non-crystalline Si0.371B0.629:H (30 at.% H, 1.751 g/cm3) by r2SCAN with HSE06's shift (remark: a learned potential made the glass; this method failed a lab check: refractive index) -> refractive index (633 nm) 2.624
non-crystalline ZTO (Zn:Sn = 61:39) by r2SCAN with HSE06's shift (remark: a learned potential made the glass) -> refractive index (633 nm) 2.073